monoclinic BaAu$_{9}$Zn$_{3}$ (C2/m) / r²SCAN / states at the Fermi level: 0.28 per eV per atom
orthorhombic Mn$_{2}$Fe$_{4}$Ge$_{2}$C (Fmmm) / r²SCAN / states at the Fermi level: 0.40 per eV per atom
Hf4NiSi (I422) / r²SCAN / states at the Fermi level: 0.98 per eV per atom
orthorhombic BaAlBi$_{2}$ (Cmcm) / r2SCAN+rVV10 / states at the Fermi level: 0.31 per eV per atom
WCoNi2 (Cmcm) / r²SCAN / states at the Fermi level: 0.46 per eV per atom
tetragonal Ca$_{2}$Au$_{7}$Ga (P-4m2) / r²SCAN / states at the Fermi level: 0.28 per eV per atom
tetragonal NbGaSb (P4/nmm) / r²SCAN / states at the Fermi level: 0.44 per eV per atom
hexagonal UPtIn (P-62m) / r²SCAN / states at the Fermi level: 0.71 per eV per atom
monoclinic Pt$_{2}$Cu$_{5}$Au$_{2}$ (C2/m) / r²SCAN / states at the Fermi level: 0.29 per eV per atom
orthorhombic Fe$_{3}$Co (Cmmm) / r²SCAN / states at the Fermi level: 0.38 per eV per atom
orthorhombic Sc$_{5}$In$_{6}$ (Immm) / r²SCAN / states at the Fermi level: 0.61 per eV per atom
monoclinic RhPtAu$_{2}$Bi$_{6}$ (P2$_{1}$/c) / r2SCAN+rVV10 / states at the Fermi level: 0.48 per eV per atom
trigonal V$_{2}$CSe$_{2}$ (P-3m1) / r2SCAN+rVV10 / states at the Fermi level: 0.21 per eV per atom
tetragonal EuCd$_{11}$ (I4$_{1}$/amd) / r²SCAN / states at the Fermi level: 0.23 per eV per atom
hexagonal DyGa$_{2}$ (P6/mmm) / r²SCAN / states at the Fermi level: 0.35 per eV per atom
tetragonal V$_{5}$W$_{2}$Cr (I4/mmm) / r²SCAN / states at the Fermi level: 1.07 per eV per atom